DFT results

With SevenNet-0 (machine-learned potential), we obtain for SrAg3Si2 (strontium silver silicide) in P6/mmm a volume of the unit cell (Z = 1) of 125.7 Å³ and a volume per atom of 20.95 Å³. With LDA, we obtain for Sc3Cu2Zn in P4/mmm a conventional cell volume of 98.50 Å³ and a number of formula units Z of 1. With r2SCAN, we obtain for Ga4AlAsSb4 in Cm a conventional cell volume of 555.8 Å³ and a number of formula units Z of 2. With r2SCAN, we obtain for V4Ga2N (vanadium gallium nitride) in I41/amd a cell volume V of 355.3 Å³ and a number of atoms in the cell of 28. With SevenNet-0 (machine-learned potential), we obtain for BaNi2Ga in R-3m a conventional cell volume (hexagonal axes, 12 atoms) of 262.3 Å³. Calculations on BaB3C2N in C2 with SCAN yield a volume of the unit cell (14 atoms) of 186.2 Å³. Calculations on ZnCdCu4Si2Se8 in Pm with PBE yield a volume of the conventional unit cell (16 atoms) of 369.5 Å³. Calculations on Pt2B (platinum boride) in P63/mmc with RPBE yield a unit cell volume of 79.38 Å³ and a number of atoms in the cell of 6. Calculations on KCuO (potassium copper oxide) in I4/mmm with HSE06 yield a cell volume of 481.9 Å³ and a number of formula units Z of 8. Calculations on TaPd3 in P63/mmc with r2SCAN yield a volume of the conventional unit cell (8 atoms) of 121.8 Å³. Calculations on CsNaUCl6 in P-31c with r2SCAN+U yield a unit cell volume of 672.3 Å³ and a number of formula units Z of 2. With SevenNet-l3i5 (machine-learned potential), we obtain for GeSiO4 in C2221 a volume of the unit cell of 369.4 Å³ and a number of formula units Z of 4. With r2SCAN+rVV10, we obtain for LaTiSbO in P4/nmm a unit-cell volume of 173.3 Å³ and a number of atoms in the cell of 8. Calculations on Ga5Al3As8 in P3m1 with GFN1-xTB (tight binding) yield a unit cell volume (16 atoms) of 369.7 Å³ and a volume per atom of 23.10 Å³. Calculations on IrN in F-43m with PET-OMat-S (machine-learned potential) yield a volume of the unit cell of 100.0 Å³ and a number of formula units Z of 4. With r2SCAN, we obtain for Ag6PbO5 (silver lead oxide) in I4mm (remark: doubtful: it relaxed to a cell whose proportions differ from the given one's by over 8%) a unit-cell volume (24 atoms) of 365.5 Å³. With r2SCAN, we obtain for SrRu2S6 (strontium ruthenium sulfide) in P-31m a unit-cell volume of 171.4 Å³ and a number of formula units Z of 1. With r2SCAN, we obtain for MgLiCuSiSTe3 in P1 a unit cell volume (8 atoms) of 209.2 Å³ and a volume per atom of 26.15 Å³. With SevenNet-0 (machine-learned potential), we obtain for TiNb2V in F-43m a unit-cell volume (16 atoms) of 268.7 Å³. Calculations on PtV2Te6 (platinum vanadium telluride) in C2/m with r2SCAN+rVV10 yield a unit cell volume of 469.3 Å³, a number of atoms in the cell of 18 and a volume per atom of 26.07 Å³. With GAM, we obtain for Zr2Ti3MoC6 (zirconium titanium molybdenum carbide) in P4/mmm a unit cell volume (Z = 1) of 132.7 Å³. Calculations on In3AlAs4 in Cm with LDA yield a unit cell volume of 413.9 Å³, a number of atoms in the cell of 16 and a volume per atom of 25.87 Å³. With r2SCAN, we obtain for LiSc2O3 (lithium scandium oxide) in Cmmm a volume of the unit cell (Z = 4) of 244.1 Å³. Calculations on C14H18O3 in P1 with r2SCAN+rVV10 yield a volume of the unit cell (Z = 2) of 585.2 Å³ and a volume per atom of 8.360 Å³.